Computed values

Task: estimate the r²SCAN+rVV10 result for tetragonal H₄Na₄Pt (space group I4/m).
Answer: cell volume V 255.8 Å³ and number of atoms in the cell 18

Task: estimate the r²SCAN result for tetragonal LiNSnSr (space group I4mm).
Answer: cell volume V (8 atoms) 159.1 Å³

Task: estimate the GGA-PBEsol result for B2 BiLa.
Answer: cell volume V (Z = 1) 63.16 Å³

Task: estimate the r²SCAN result for hexagonal Hg₂Na₂SbSn (space group P-6m2).
Answer: cell volume V (Z = 1) 153.3 Å³

Task: estimate the PET-OMat-S (machine-learned potential) result for trigonal CrHfN₂ (space group P-3m1).
Answer: cell volume V 42.73 Å³ and number of atoms in the cell 4

Task: estimate the SevenNet-l3i5 (machine-learned potential) result for rhombohedral InO₂Y (space group R-3m).
Answer: cell volume V (hexagonal axes) 206.2 Å³ and number of formula units Z 3

Task: estimate the r²SCAN result for face-centered cubic Pb.
Answer: cell volume V 124.6 Å³ and number of atoms in the cell 4

Q: What does PET-OMat-S (machine-learned potential) give for hexagonal Co₂NiSn₂ (space group P-6m2) (remark: not the ground state)?
A: The cell volume V (Z = 1) is 78.56 Å³.